{"formula": "Pd12Cu3In", "sg": "P4/mmm, no. 123", "xc": "r²SCAN", "ħω_p (intraband, unscreened) [eV]": 5.36, "minimum unscreened plasma energy over polarizations [eV]": 5.14, "quasi-static Q_LSPR (−ε_1/ε_2) at 633 nm": 0.69, "solar-weighted absorptance of an optically thick sample [%]": 28, "daylight transmittance of a 10 nm film [%]": 25, "spectral width of the indefinite-permittivity range [eV]": 0.00}
{"formula": "Tl2NpI4Br2", "sg": "C2/m, no. 12", "xc": "r2SCAN+U", "nearest-neighbour Np–Br distance [Å]": 2.74, "nearest-neighbour Np–I distance [Å]": 3.01, "nearest-neighbour Tl–Br distance [Å]": 3.45}
{"formula": "Zr2Ta3Ge4", "sg": "P21/c, no. 14", "xc": "r²SCAN", "remark": "metallic, and in good metals electrons carry most of the heat", "B/G": 1.73, "longitudinal acoustic velocity [km s⁻¹]": 5.35, "shear sound velocity [km s⁻¹]": 3.06, "average speed of sound [km s⁻¹]": 3.40, "characteristic Debye temperature Θ [K]": 390, "amorphous limit of the lattice thermal conductivity [W/m·K]": 0.95}
{"formula": "MgAgZn2", "sg": "I4/mmm", "xc": "HSE", "N(E) within ~0.2 eV of E_F [states/eV per atom]": 0.230, "mean carrier speed at the Fermi energy [10⁵ m/s]": 11.36, "polycrystalline shear modulus in the Voigt-Reuss-Hill approximation [GPa]": 21.71, "VRH-averaged elastic modulus E [GPa]": 58.75, "elastic constant C11 [GPa]": 80.95, "elastic constant C12 [GPa]": 61.57}
{"formula": "LiNiO2", "sg": "I41/amd, no. 141", "xc": "r2SCAN+U", "magnetic moment [Bohr magnetons per atom]": 0.25}
{"formula": "Ca5Si2N6", "sg": "C2/m, no. 12", "case": "Fe_Ca defect, Wyckoff position 4i (0.09, 0, 0.71), at the chemical potential limit that most favours the defect", "xc": "r2SCAN with HSE06 band edges", "E_form (E_F at midgap) [eV]": 1.55}
{"formula": "ordered Mg0.5Cd0.5S", "sg": "P3m1, no. 156", "xc": "r²SCAN", "largest longitudinal piezoelectric stress constant [C/m2]": 0.49, "longitudinal piezoelectric d constant maximised over direction [pC/N]": 9.7, "largest shear component of the piezoelectric strain tensor [pC/N]": 14.4, "abs(d_h) [pC/N]": 0.0, "effective g_33 along the optimum direction [mV m/N]": 129, "largest squared thickness coupling factor [%]": 3.6}
{"formula": "MgPdAg", "sg": "P63/mmc, no. 194", "xc": "r²SCAN", "principal component of the electric field gradient at the magnesium site [×10²¹ V/m²]": 0.45, "EFG asymmetry parameter η at the Mg site": 0.00, "absolute value of the nuclear quadrupole coupling constant of magnesium [MHz]": 2.17, "highest-frequency Mg NQR line [MHz]": 0.652, "principal component of the electric field gradient at the palladium site [×10²¹ V/m²]": 2.27, "EFG asymmetry parameter η at the Pd site": 0.00}
{"formula": "V2O2(CN2)", "sg": "P-3m1", "xc": "r²SCAN", "depth of the opposite-spin VBM below the overall VBM [eV]": 2.00, "energy separation between the spin-up and spin-down conduction band minima [eV]": 0.86}
{"formula": "ScZr2Bi", "sg": "Cmcm", "xc": "r²SCAN", "modulus of rigidity [GPa]": 37.2, "Young modulus [GPa]": 96.8, "lateral contraction ratio ν": 0.30, "density ρ [g/cm³]": 7.43, "bulk modulus −V(∂P/∂V) [GPa]": 79.9, "A_U": 0.97}
{"formula": "NaPuTeSe", "sg": "R3m, no. 160", "xc": "r2SCAN+rVV10", "electron eff. mass (ab plane) [m₀]": 9.7, "c-axis electron effective mass [m₀]": 33}
{"formula": "KGeTaS5", "sg": "P-1, no. 2", "xc": "r²SCAN", "heat of formation [eV atom⁻¹]": -0.99}
{"formula": "BaTa5O8", "sg": "P4/m, no. 83", "xc": "r²SCAN", "average volume per atom [A^3/atom]": 12.8}
{"formula": "F-43m AlP(100) on P-4m2 Ga2AsP(001) [zincblende (100)], fit 4", "xc": "r2SCAN+rVV10", "minimum distance across the interface [Å]": 2.37}
{"formula": "C14H12N6S2", "sg": "P-1, no. 2", "xc": "r2SCAN+rVV10", "density of states effective mass for electrons [m₀]": 13, "conduction band effective density of states N_c at 300 K [cm^-3]": 1.2e+21, "energy distance from the lowest conduction band to the next [eV]": 0.00, "effective mass of a hole (m*_h) [m₀]": 9.8, "m*_DOS,h [m₀]": 9.6, "N_v at 300 K [cm^-3]": 7.5e+20}
{"formula": "CsCl-type FeSi", "case": "(110) plane strained biaxially by +2%, remaining dimensions unchanged", "xc": "GGA-PBEsol", "lowest optical-branch frequency at the BZ center (negative for an imaginary mode) [cm⁻¹]": 269.2}
{"formula": "MnPtHfO6", "sg": "P42nm", "xc": "r2SCAN+U", "absolute local spin moment on Mn including SOC [μ_B]": 2.63}
{"formula": "A15 Ta3Sn", "case": "Cd_Sn defect, 25% Cd-doped", "xc": "r²SCAN", "a [Å]": 5.292, "avg. dopant–NN distance (12 neighbors) [Å]": 2.979, "change in average atomic volume [%]": -0.178}
{"formula": "V2FeIr9", "sg": "P4/mmm, no. 123", "xc": "r²SCAN", "bare plasma frequency ω_pl [eV]": 3.84, "root-mean-square Fermi velocity [×10⁵ m/s]": 3.47, "λ × ρ_0 [×10⁻¹⁶ Ω m²]": 13.8, "smallest principal plasma frequency [eV]": 3.56, "largest principal value of ω_p [eV]": 3.97, "resistivity × MFP along the best axis [×10⁻¹⁶ Ω m²]": 12.4}
{"formula": "ZrOSe", "sg": "P213, no. 198", "case": "at 300 kelvin", "xc": "r²SCAN", "phonon frequency below which 50% of the heat is carried for a grain size of 100 nm [cm⁻¹]": 81, "phonon frequency below which 90% of the heat is carried for a grain size of 100 nm [cm⁻¹]": 168}
{"formula": "RhCo4", "sg": "I4/m, no. 87", "xc": "BLYP", "N(E) within ~0.4 eV of E_F [states/eV per atom]": 1.311, "spin polarization near the Fermi level [%]": -59.12, "max. atomic spin moment m_s [μ_B]": 1.761}
{"formula": "Mg7Rh2Sn2", "sg": "Immm, no. 71", "xc": "r²SCAN", "450 nm reflectance [%]": 57, "550 nm reflectance [%]": 55, "633 nm reflectance [%]": 56, "650 nm reflectance [%]": 55}
{"formula": "BiGeSbO6", "sg": "P312", "xc": "r²SCAN", "remark": "signs depend on the cell's orientation", "clamped-ion electro-optic coefficient r22 [pm/V]": 0.13, "clamped-ion electro-optic coefficient r41 [pm/V]": 0.00}
{"formula": "Ti2NbMo", "sg": "Cmcm", "xc": "r²SCAN", "real part of the relative permittivity at 633 nm": -6.5, "imaginary part of the relative permittivity at 633 nm": 20}
{"formula": "zincblende InP", "case": "Ru_In defect, in the growth regime where the defect forms most readily", "xc": "r2SCAN+rVV10 with HSE06 band edges", "E_form (E_F at midgap) [eV]": 2.46}
{"formula": "V2Os3Si2", "sg": "R3m, no. 160", "xc": "r²SCAN", "mean Bader atomic volume of vanadium [Å³]": 9.2, "mean Bader atomic volume of osmium [Å³]": 18.9, "mean Bader atomic volume of silicon [Å³]": 12.0}
{"formula": "Sc3ZrMn8", "sg": "P1", "xc": "r²SCAN", "principal component of the electric field gradient at the zirconium site [×10²¹ V/m²]": 1.41, "EFG asymmetry parameter η at the Zr site": 0.63, "absolute value of the nuclear quadrupole coupling constant of zirconium [MHz]": 6.01, "highest-frequency Zr NQR line [MHz]": 1.69}
{"formula": "NiTiF6", "sg": "R-3", "xc": "r2SCAN+U", "dE_g/dP [meV/GPa]": -39.6, "calculated slope of E_g versus the natural logarithm of volume [eV]": 0.74, "calculated dE_g^dir/d ln V [eV]": 0.66, "normalized volume derivative of the magnetic moment, (V/M)(dM/dV)": -0.01, "bulk modulus −V(∂P/∂V) [GPa]": 18.7}
{"formula": "TiMo2Se4S2", "sg": "P3m1, no. 156", "xc": "r2SCAN+SOC", "remark": "The undoped crystal's own electrons and holes change the coefficient by 10 μV/K or more up to 10²⁰ per cm³ at 300 K, up to 10²⁰ at 600 K and up to 10²¹ at 900 K, and the second set's often at heavier doping and lower temperature too. Those values, of which some even have their sign reversed, hang on the overlap, and on giving electrons and holes the same relaxation time. r2SCAN can close a real gap. HSE06 gives these bands a gap of 0.05 eV", "undoped electrical conductivity over relaxation time along the a axis at 300 K [×10¹⁸ per Ω m s]": 13, "undoped electrical conductivity over relaxation time along the a axis at 600 K [×10¹⁸ per Ω m s]": 17, "undoped electrical conductivity over relaxation time along the a axis at 900 K [×10¹⁸ per Ω m s]": 23}
{"formula": "CaY2Po4", "sg": "P2/m, no. 10", "xc": "r2SCAN+rVV10 shifted to the HSE06 gap", "calculated absorption onset relative to the band gap [eV]": 1.29, "threshold energy for direct absorption of 10 per micrometer [eV]": 2.35, "direct contribution to the absorption coefficient at 589 nm [per μm]": 0.18, "ideal solar cell efficiency for a 0.5 μm thick absorber with direct absorption only [%]": 7.6}
{"formula": "MoSSe/GeH heterobilayer", "xc": "HSE06 with r2SCAN's spin-orbit shift", "calculated energy gap of GeH [eV]": 1.95, "calculated energy gap of MoSSe [eV]": 1.94}
{"formula": "CaMgIrSn", "sg": "Cmc21", "xc": "r²SCAN", "C_abs/V of a small sphere in water (400–700 nm) [μm²/μm³]": 22, "C_abs/V of a small sphere in water (700–1350 nm) [μm²/μm³]": 5.8}